Calculated properties

K3Hg4 (space group Immm) by r2SCAN -> daylight transmittance of a 10 nm film 74 %, hyperbolic bandwidth 0.38 eV, mean imaginary part of the interband dielectric function from 800 to 2500 nm 11
VTiNbS6 (space group Cm), -0.75% uniaxial strain along [010] by LDA -> density of states within about 0.2 eV of the Fermi energy 0.910 states/eV per atom, largest local spin magnetic moment μ_spin 0.000 Bohr magnetons
S3SeSnZr (space group Pmn21, no. 31) by r2SCAN+rVV10 -> hole effective mass along c 0.48 m_e, hole effective mass along [100] 2.3 m_e, b-axis hole effective mass 9.9 m_e
Ce2Co3Ge5 (space group Ibam, no. 72) by r2SCAN -> mean atoms-in-molecules (AIM) charge on Ce 1.48 e, mean atoms-in-molecules (AIM) charge on Co -0.36 e, mean atoms-in-molecules (AIM) charge on Ge -0.38 e
Y2CoCrO6 (space group P21/c), (010) surface, ending in 2 O over Y, from the bulk band edges by r2SCAN+U -> surface ionisation energy 5.6 eV
C4H4N8O2 (space group P21/c, no. 14), at 1.5 GPa by HSE06+D3(BJ) -> theoretical lowest direct band-gap energy E_dir 3.548 eV
α-quartz-type GaAsO4 (space group P3121) by HSE06 -> high-frequency dielectric constant ε∞ 2.80, optical refractive index 1.67, birefringence Δn 0.027, reflectivity below the band gap 0.063, αe 7.38 Å³ per formula unit
powellite (calcium molybdenum oxide), (101) slab, 9.5 Å film by PBEsol -> surface ionisation energy 6.2 eV